Crystal & Method & Remark & Result \\
\hline
amorphous Ge$_{11}$In$_{10.6}$Sn$_{10.6}$Zn$_{4.4}$O$_{63.4}$ & r2SCAN+rVV10 & a learned potential made the glass; this method failed its lab check; its conductivities tend to be low & k$_{AF}$ (T = 600 K) 0.800 W/mK \\
amorphous C:H (73 at.% C and 27 at.% H, 2.521 g/cc) & r2SCAN+rVV10 & a learned potential made the glass; the glass is under strong stress; this method failed its lab check; its conductivities tend to be low & k$_{AF}$ (T = 100 K) 0.399 W/mK; k$_{AF}$ (T = 150 K) 0.731 W/mK; k$_{AF}$ (T = 200 K) 1.06 W/mK; k$_{AF}$ (T = 250 K) 1.36 W/mK; k$_{AF}$ (T = 400 K) 2.00 W/mK; k$_{AF}$ (T = 500 K) 2.27 W/mK \\
amorphous As41Ge28Te24Se7 & r2SCAN+rVV10 & a learned potential made the glass; this method failed its lab check; its conductivities tend to be low & k$_{AF}$ (T = 600 K) 0.168 W/mK \\
amorphous Si oxynitride with 20% N & r2SCAN+rVV10 & a learned potential made the glass; this method failed its lab check; its conductivities tend to be low & k$_{AF}$ (T = 600 K) 1.23 W/mK \\
amorphous SiN:H (46 at.% Si, 40 at.% N and 14 at.% H, 2.864 g/cc) & r2SCAN+rVV10 & a learned potential made the glass; this method failed its lab check; its conductivities tend to be low & k$_{AF}$ (T = 600 K) 1.38 W/mK \\
amorphous Nb$_{19}$Ti$_{11.2}$O$_{69.8}$ & r2SCAN+rVV10 & a learned potential made the glass; this method failed its lab check; its conductivities tend to be low & k$_{AF}$ (T = 100 K) 0.449 W/mK; k$_{AF}$ (T = 150 K) 0.627 W/mK; k$_{AF}$ (T = 200 K) 0.754 W/mK; k$_{AF}$ (T = 250 K) 0.846 W/mK; k$_{AF}$ (T = 400 K) 1.00 W/mK; k$_{AF}$ (T = 500 K) 1.05 W/mK \\
amorphous In$_{33}$Mg$_{8.8}$O$_{58.2}$ & r2SCAN+rVV10 & a learned potential made the glass; this method failed its lab check; its conductivities tend to be low & k$_{AF}$ (T = 600 K) 0.915 W/mK \\
amorphous As14Te74Se12 & r2SCAN+rVV10 & a learned potential made the glass; this method failed its lab check; its conductivities tend to be low & k$_{AF}$ (T = 100 K) 0.132 W/mK; k$_{AF}$ (T = 150 K) 0.136 W/mK; k$_{AF}$ (T = 200 K) 0.138 W/mK; k$_{AF}$ (T = 250 K) 0.138 W/mK; k$_{AF}$ (T = 400 K) 0.139 W/mK; k$_{AF}$ (T = 500 K) 0.139 W/mK \\
amorphous Si27Sb8As7Se58 & r2SCAN+rVV10 & a learned potential made the glass; this method failed its lab check; its conductivities tend to be low & k$_{AF}$ (T = 100 K) 0.127 W/mK; k$_{AF}$ (T = 150 K) 0.138 W/mK; k$_{AF}$ (T = 200 K) 0.144 W/mK; k$_{AF}$ (T = 250 K) 0.148 W/mK; k$_{AF}$ (T = 400 K) 0.153 W/mK; k$_{AF}$ (T = 500 K) 0.154 W/mK \\
amorphous InGeSe (atomic ratio In:Ge:Se = 13:22:65) & r2SCAN+rVV10 & a learned potential made the glass; this method failed its lab check; its conductivities tend to be low & k$_{AF}$ (T = 100 K) 0.145 W/mK; k$_{AF}$ (T = 150 K) 0.155 W/mK; k$_{AF}$ (T = 200 K) 0.160 W/mK; k$_{AF}$ (T = 250 K) 0.162 W/mK; k$_{AF}$ (T = 400 K) 0.165 W/mK; k$_{AF}$ (T = 500 K) 0.165 W/mK \\
amorphous Ta75La19Zn6 oxide & r2SCAN+rVV10 & a learned potential made the glass; this method failed its lab check; its conductivities tend to be low & k$_{AF}$ (T = 100 K) 0.353 W/mK; k$_{AF}$ (T = 150 K) 0.467 W/mK; k$_{AF}$ (T = 200 K) 0.551 W/mK; k$_{AF}$ (T = 250 K) 0.612 W/mK; k$_{AF}$ (T = 400 K) 0.717 W/mK; k$_{AF}$ (T = 500 K) 0.751 W/mK \\
amorphous Zn$_{38.1}$Al$_{9.5}$O$_{52.4}$ & r2SCAN+rVV10 & a learned potential made the glass; this method failed its lab check; its conductivities tend to be low & k$_{AF}$ (T = 600 K) 0.831 W/mK \\
amorphous La$_{23.1}$Al$_{8.1}$Hf$_{7.3}$O$_{61.5}$ & r2SCAN+rVV10 & a learned potential made the glass; this method failed its lab check; its conductivities tend to be low & k$_{AF}$ (T = 100 K) 0.400 W/mK; k$_{AF}$ (T = 150 K) 0.535 W/mK; k$_{AF}$ (T = 200 K) 0.628 W/mK; k$_{AF}$ (T = 250 K) 0.691 W/mK; k$_{AF}$ (T = 400 K) 0.786 W/mK; k$_{AF}$ (T = 500 K) 0.814 W/mK \\
amorphous B70N30 at 2.633 g/cm³ & r2SCAN+rVV10 & a learned potential made the glass; this method failed its lab check; its conductivities tend to be low & k$_{AF}$ (T = 600 K) 2.50 W/mK \\
amorphous InAsTe (atomic ratio In:As:Te = 12:38:50) & r2SCAN+rVV10 & a learned potential made the glass; this method failed its lab check; its conductivities tend to be low & k$_{AF}$ (T = 100 K) 0.124 W/mK; k$_{AF}$ (T = 150 K) 0.129 W/mK; k$_{AF}$ (T = 200 K) 0.131 W/mK; k$_{AF}$ (T = 250 K) 0.132 W/mK; k$_{AF}$ (T = 400 K) 0.133 W/mK; k$_{AF}$ (T = 500 K) 0.133 W/mK \\
amorphous AgSbS (atomic ratio Ag:Sb:S = 21:7:72) & r2SCAN+rVV10 & a learned potential made the glass; this method failed its lab check; its conductivities tend to be low & k$_{AF}$ (T = 600 K) 0.206 W/mK \\